Calculations on GaAlP2 (space group P3m1) with r2SCAN meta-GGA yield a cell volume (4 atoms) of 81.71 Å³ and a volume per atom of 20.43 Å³.
With r2SCAN+U, we obtain for corundum-type Ga2O3 a cell volume (hexagonal axes) of 289.2 Å³ and a number of atoms in the cell of 30.
Calculations on Hf3PN (space group Cmcm, orthorhombic) with SevenNet-l3i5 (machine-learned potential) yield a cell volume (Z = 4) of 308.6 Å³.
With r2SCAN meta-GGA, we obtain for Mg2P3Cl (space group C2/c, monoclinic) a cell volume of 539.8 Å³ and a number of atoms in the cell of 24.